DFT results

Calculations on La4Fe3Si5 (Amm2) with PBE yield a net magnetic moment of 0.00 μB/formula unit. With PBEsol, we obtain for TbPtP (P-6m2) (remark: 4f moments left out) a net moment per formula unit of 0.00 μB. With PBEsol, we obtain for Fe6Cu3PdNi2 (P4/mmm) (remark: another spin order may be lower) a total spin moment of 17.50 μB per formula unit. With r2SCAN, we obtain for FeAu7 (Fm-3m) (remark: other calculations of this phase find no net moment) a net magnetic moment of 3.29 μB/formula unit.